{"compound": "Be1 Hg4 S5", "space_group": "#82", "method": "HSE06", "lowest optical phonon at the zone centre (negative if imaginary) [cm⁻¹]": 32.91}
{"compound": "Cd2SnSiP4", "space_group": "I-4", "system": "In on Cd's site, site 2a at 0 0 0, in the growth that favours it most", "method": "r²SCAN with HSE06 band edges", "formation energy with Fermi level at valence band top (charge +1) [eV]": -0.85, "formation energy with Fermi level at valence band top (charge 0) [eV]": 1.09, "formation energy with Fermi level at valence band top (charge -1) [eV]": 3.31}